Simulation summary

## MnFePd4Ga2 (P4/mmm)
r²SCAN results
interband imaginary permittivity ε″ at 0.5 eV: 42
interband imaginary permittivity ε″ at 0.75 eV: 35
interband imaginary permittivity ε″ at 1 eV: 17
interband imaginary permittivity ε″ at 1.25 eV: 13
interband imaginary permittivity ε″ at 1.5 eV: 9.6
interband imaginary permittivity ε″ at 2 eV: 11